* rhombohedral BaGa2P2O7 (R32), lattice parameters set to BaGa2B2O7 values: HSE06 (remark: doubtful: a control may not isolate what it is meant to, or may not be quite as described) calculated smallest direct gap 5.443 eV, hole mass (harmonic mean over directions) 1.758 m_e
* rhombohedral AuHg3Br (R-3m): r2SCAN+rVV10 interband ε2 (0.5 eV) 6.9, interband ε2 (0.75 eV) 9.0, interband ε2 (1 eV) 10, interband ε2 (1.25 eV) 5.4, interband ε2 (1.5 eV) 5.7, interband ε2 (2 eV) 9.4
* Hf2C (Fd-3m), dilute Al solute: r²SCAN (remark: it replaces Hf) heat of solution at saturation 2.91 eV, change of volume -5.1 Å³ per solute atom
* tetragonal SrCoIrB2 (I-4m2): r²SCAN colour CIELAB (L*) 70, colour CIELAB (a*) 0.00, colour CIELAB (b*) 14, colour CIELAB (C*) 14
* hexagonal Ba10Ge7O3 (P-6m2): r²SCAN electrons outside the atoms per formula unit 0.21
* hexagonal Ni2Ge (P63/mmc): PET-OMat-S (machine-learned potential) lowest optical phonon at the zone centre (negative if imaginary) 91.98 cm⁻¹
* Y2TiInN (P4/mmm): PBEsol lowest optical phonon at the zone centre (negative if imaginary) 97.54 cm⁻¹
* monoclinic La4Pt2Ga5 (P2/m): r²SCAN resistivity times mean free path along worst axis 31.6 ×10⁻¹⁶ Ω m²
* F-43m YNiBi(110) on I-42d AgGaTe2(101): r2SCAN+rVV10 work of separation 1.28 J/m², shortest distance across 2.57 Å, interface dipole -0.727 eV
* monoclinic C2H10Li2N2O8S2 (C2/c), n-type carriers: HSE06 + spin-orbit coupling Seebeck coefficient at 300 K (doping 1e+18 per cm³) -513 μV/K, Seebeck coefficient at 300 K (doping 1e+19 per cm³) -316 μV/K, Seebeck coefficient at 300 K (doping 1e+20 per cm³) -133 μV/K, Seebeck coefficient at 300 K (doping 1e+21 per cm³) -27 μV/K
* Rh2O3(II), F incorporated on the O sublattice, Wyckoff 4c, x = 0, y = 0.55, z = 0.25, in the chemical potential limit that most favors the defect: r2SCAN with HSE06 band edges formation energy with Fermi level in mid gap 1.03 eV
* tetragonal ordered RuGa0.2Al0.8 (P4/mmm): r²SCAN wavelength (dip in reflectance) 550 nm, reflectance (dip in reflectance) 22 %
* V3PdSb3 (C2/m): r2SCAN+rVV10 net moment 0.29 μB per atom
* orthorhombic Cu2Cr3HfS8 (Pmna), T/K = 300: r²SCAN frequency below which heat is carried (50%) 37 cm-1, frequency below which heat is carried (90%) 94 cm-1
* P63mc beryllium oxide (10-10)/R-3 manganese titanate (0001): r2SCAN+rVV10 with HSE06 band edges valence offset (film less substrate) -1.43 eV, conduction offset (film less substrate) 4.81 eV
* orthorhombic Cs2MnTe2 (Ibam): r²SCAN mean field temperature 382 K, Curie Weiss temperature -400 K, magnon bandwidth 39 meV, fastest magnon speed 21 km/s